DFT results

r2SCAN gives MnIr2Ga8 [C2/m] a unit cell volume (Z = 2) of 391.2 Å³.
PBEsol gives Mo3GeSi5 [Imm2] a unit cell volume of 243.5 Å³, a number of formula units Z of 2 and a volume per atom of 13.53 Å³.
PBE gives In4Ga4Se6TeS [Amm2] a unit cell volume of 867.7 Å³ and a number of atoms in the cell of 32.
PET-OMat-S (machine-learned potential) gives C2Si3 [R3m] a unit cell volume (hexagonal axes, Z = 6) of 354.3 Å³ and a volume per atom of 11.81 Å³.